First-principles data

| formula | symmetry | system | theory | remark | result |
|---|---|---|---|---|---|
| Ta<sub>2</sub>CuAl<sub>5</sub> | No. 123 | lattice parameters set to Mo<sub>2</sub>CuAl<sub>5</sub> values | DFT-HSE06 | - | calculated electronic band gap 0.00 eV |
| ZrSnS<sub>2</sub> | No. 194 | - | DFT-r2SCAN | - | plasma frequency ω<sub>p</sub> 4.06 eV; √⟨v_F²⟩ 6.69 ×10⁵ m/s; ρ·λ 22.4 ×10⁻¹⁶ Ω m²; minimum unscreened plasma frequency 2.41 eV; max. plasma freq. 4.67 eV; resistivity × MFP along the best axis 17.1 ×10⁻¹⁶ Ω m² |
| Rb<sub>3</sub>PaNp<sub>3</sub>S<sub>8</sub> | No. 166 | - | r2SCAN+rVV10 | - | Pa–S nearest-neighbor distance 2.75 Å; Np–S nearest-neighbor distance 2.82 Å; Rb–S nearest-neighbor distance 3.35 Å |
| MnTiO<sub>3</sub>(01-12) (R-3) covered by NiS(10-11) (R3m) | - | - | r2SCAN+rVV10 | - | smallest cross-interface atomic separation 1.92 Å |
| bilayer with BN on top of BiOI | - | - | r2SCAN+rVV10 with HSE06 band edges | this method failed a lab check: barrier for holes | ΔE<sub>v</sub> (BiOI relative to BN) -0.0833 eV |
| BaCa3Se4 | Imma | - | PET-OMAD-S (machine-learned potential) | - | formation energy -1.98 eV per atom |
| AlCu | No. 191 | ε_[1-100] = -2.4%, uniaxial | r2SCAN+D4 | - | density of states within about 0.2 eV of the Fermi energy 0.279 states/eV per atom; E<sub>strained</sub> − E<sub>unstrained</sub> 3.363 meV atom⁻¹; uniaxial stress σ (positive in tension) -3.382 GPa |
| LuTiGe<sub>4</sub> | No. 38 | - | PET-OMAD-S (machine-learned potential) | - | formation energy -0.57 eV per atom |
| HfMnZn11 | C2/m | - | DFT-r2SCAN | - | N(E<sub>F</sub>) 0.24 per eV per atom |
| ordered Sr<sub>1.5</sub>Ca<sub>0.5</sub>Ga | No. 123 | - | SevenNet-0 (machine-learned potential) | - | lowest zone-centre optic mode frequency (negative when imaginary) 39.31 cm^-1 |
| lithium amidotrihydroborate | No. 61 | - | r2SCAN+rVV10 | - | elastic tensor component C<sub>44</sub> 10.3 GPa; elastic tensor component C<sub>55</sub> 12.4 GPa; elastic tensor component C<sub>66</sub> 5.4 GPa |
| (10-11)-oriented HfCu<sub>2</sub> surface | No. 191 | thickness t = 20.1 Å | DFT-HSE06 | - | calculated electronic band gap 0.00 eV |
| Rb3K3Bi2 | P3m1 | - | r2SCAN+rVV10 | - | m* of holes parallel to the (001) plane 4.5 mₑ; effective hole mass along the crystallographic c axis 2.3 mₑ |
| Ga<sub>5</sub>N<sub>3</sub>As<sub>2</sub> | No. 160 | - | DFT-r2SCAN | - | lowest zone-centre optic mode frequency (negative when imaginary) 49.93 cm^-1 |
| Li<sub>2</sub>ZrTeO<sub>6</sub> | No. 146 | mobile holes (h⁺) | HSE06+SOC | - | Seebeck coefficient S at T = 300 K and doping concentration 1e+18 cm⁻³ 774 uV/K; Seebeck coefficient S at T = 300 K and doping concentration 1e+19 cm⁻³ 575 uV/K; Seebeck coefficient S at T = 300 K and doping concentration 1e+20 cm⁻³ 377 uV/K; Seebeck coefficient S at T = 300 K and doping concentration 1e+21 cm⁻³ 183 uV/K |
| tetragonal ZnF2(101) on top of hexagonal BaNiO3(10-10) | - | - | r2SCAN+rVV10 | - | work of separation per unit area 0.733 J/m²; smallest cross-interface atomic separation 2.08 Å; interfacial dipole shift 2.29 eV |